Computed values

Cd4TeSeS2 (space group I-42m), Cd vacancy / r²SCAN+rVV10 with HSE06 band edges / trap level Et − Ev (2+/0) 0.38 eV / trap depth Ec − Et (2+/0) 1.22 eV / trap level Et − Ev (0/−) 0.66 eV / trap depth Ec − Et (0/−) 0.93 eV / trap level Et − Ev (−/2−) 0.92 eV / trap depth Ec − Et (−/2−) 0.67 eV
VNiZn (space group Pmmn, no. 59) / r2SCAN meta-GGA (remark: metallic, and in good metals electrons carry most of the heat) / B/G 2.71 / longitudinal sound velocity 5.51 km/s / vt 2.74 km/s / Debye velocity 3.08 km/s / Debye temperature θD 396 K / minimum phonon thermal conductivity 1.1 W/m-K
tetraindium triselenide (In4Se3) (space group Pnnm, no. 58), N_Se center, site 4g at 0.35 0.1 0 / HSE06 hybrid DFT (remark: further charges may be stable) / trap level Et − Ev (+/−) 0.55 eV / trap depth Ec − Et (+/−) 0.05 eV
LaAgO2 (space group P63/mmc), (10-10) surface, ending in AgO2 over 2 La / r2SCAN meta-GGA / outward relaxation of surface Ag atoms relative to the slab center -0.28 Å / outward relaxation of surface O atoms relative to the slab center -0.24 Å
Li2AgVCl6 (space group R3) / r²SCAN+U / volume 20.6 Å^3/atom
Mg4Ag5Au (space group C2/m) / r2SCAN meta-GGA / reflection dip wavelength λ_dip 580 nm / reflectance R(λ_dip) 72 %
LaNiAl4Ge2 (space group R-3m, no. 166), +2% biaxial strain in the (0001) plane / MACE-MPA-0 (machine-learned potential) / strain energy per atom 6.141 meV/atom / mean in-plane stress σ∥ (positive = tensile) 2.455 GPa
La3RhIn3Ge2 (space group P-62m, no. 189) / r2SCAN meta-GGA / CIELAB lightness L* 76 / a* coordinate in CIELAB color space 4 / b* value -1 / chroma in the CIE L*a*b* colour space 4
Pb2PdBr6 (space group P21/c), holes / r²SCAN + SOC (remark: The undoped crystal's own electrons and holes change the coefficient by 10 μV/K or more up to 10¹⁸ per cm³ at 900 K, and the second set's often at heavier doping and lower temperature too. Those values hang on the gap, and on giving electrons and holes the same relaxation time. r2SCAN usually makes a gap too narrow. HSE06 gives these bands a gap of 2.34 eV) / Seebeck coefficient (1e+18 cm⁻³ doping, 900 K) 598 μV/K / Seebeck coefficient (1e+19 cm⁻³ doping, 900 K) 557 μV/K / Seebeck coefficient (1e+20 cm⁻³ doping, 900 K) 360 μV/K / Seebeck coefficient (1e+21 cm⁻³ doping, 900 K) 156 μV/K
Pd(001) deposited on SrHfO3(001) / r²SCAN+rVV10 / film–substrate separation 1.91 Å
olivine-type NaTbGeO4, at 600 K / r2SCAN meta-GGA / frequency at which the normalised accumulated lattice thermal conductivity for 100 nm crystallites reaches 50% 63 cm⁻¹ / frequency at which the normalised accumulated lattice thermal conductivity for 100 nm crystallites reaches 90% 217 cm⁻¹
V2CrMo3Mn6 (space group I4mm, no. 107) / r2SCAN meta-GGA / average DOS within approximately ±0.4 eV of the Fermi level 0.979 states/eV per atom
L21 TiMnRh2 / r2SCAN meta-GGA / absorption cross section per particle volume (C_abs/V) for a small sphere immersed in water, 400 to 700 nm 9.3 μm²/μm³ / absorption cross section per particle volume (C_abs/V) for a small sphere immersed in water, 700 to 1350 nm 4.0 μm²/μm³
cadmium indium selenide (CdIn2Se4) (space group P-42m, no. 111) / HSE06 hybrid DFT / high-frequency dielectric constant 6.39 / optical refractive index 2.53 / birefringence magnitude 0.030 / sub-bandgap reflectance 0.188 / electronic contribution to the polarizability 30.7 Å³ per formula unit
L12 NbRh3 / r2SCAN meta-GGA / imaginary dielectric function ε2 (interband only) at 0.5 eV 11 / imaginary dielectric function ε2 (interband only) at 0.75 eV 31 / imaginary dielectric function ε2 (interband only) at 1 eV 51 / imaginary dielectric function ε2 (interband only) at 1.25 eV 31 / imaginary dielectric function ε2 (interband only) at 1.5 eV 40 / imaginary dielectric function ε2 (interband only) at 2 eV 41
La3Pt2Cu (space group Cmcm, no. 63) / r²SCAN+rVV10 / volumetric mass density 9.65 g/cc / energy relative to competing phases 8 meV/atom / energy of cohesion 5.72 eV/atom / N(EF) 0.80 per eV per atom